First-principles data

Ruddlesden-Popper SrLa2Al2O7 (I4/mmm)
functional: r²SCANh
cell volume V (Z = 2): 287.8 Å³

vanadium dioxyfluoride (VO2F) (#9)
functional: r²SCAN
cell volume V: 364.8 Å³
number of formula units Z: 8
volume per atom: 11.40 Å³

HfTi3Br10I2 (Cm)
functional: r²SCAN+D3(BJ)
remark: doubtful
cell volume V (32 atoms): 989.9 Å³

La2Mg4CoCu (#38)
functional: r²SCAN
cell volume V (Z = 2): 367.4 Å³

stannite-type Cu2CdGeTe4
functional: r²SCAN
cell volume V: 458.8 Å³
number of formula units Z: 2

SrLa2HfO6 (#148)
functional: r²SCAN
cell volume V (hexagonal axes): 475.7 Å³
number of formula units Z: 3
volume per atom: 15.86 Å³

LiLaAu4O8 (#82)
functional: r²SCAN
cell volume V: 371.3 Å³
number of formula units Z: 2

Mg2LaCdP3 (P63/mmc)
functional: PET-MAD-S 1.6 (machine-learned potential)
cell volume V: 335.9 Å³
number of atoms in the cell: 14

MgAl2SiO6 (#146)
functional: r²SCAN
cell volume V (hexagonal axes): 254.7 Å³
number of atoms in the cell: 30

In4N3P (#156)
functional: r²SCAN
cell volume V (8 atoms): 142.4 Å³
volume per atom: 17.79 Å³

Al5P3Sb2 (R3m)
functional: optB88-vdW
cell volume V (hexagonal axes): 728.8 Å³
number of formula units Z: 3
volume per atom: 24.29 Å³

ordered Zn0.6Hg0.4Se0.2Te0.8 (#160)
functional: GGA-PBEsol
cell volume V (hexagonal axes, 30 atoms): 882.2 Å³
volume per atom: 29.41 Å³

ordered IrI0.5Br2.5 (#1)
functional: rVV10
cell volume V (8 atoms): 225.8 Å³

lanthanum disilicide (LaSi2) (#191)
functional: GGA-PBEsol
cell volume V: 62.79 Å³
number of formula units Z: 1

PdIn2 (#140)
functional: r²SCAN
cell volume V (12 atoms): 246.0 Å³

Na3TaNb2O6 (#187)
functional: r²SCAN
cell volume V (Z = 1): 131.2 Å³